Simulation summary

formula, space group, functional, linear pressure coefficient of Eg [meV/GPa], computed ∂Eg/∂(ln V) [eV], computed volume deformation potential of the minimum direct band gap [eV], bulk modulus of elasticity [GPa]
N2 S1 Th2, "P-3m1, trigonal", r²SCAN, -8.0, 1.03, 0.92, 128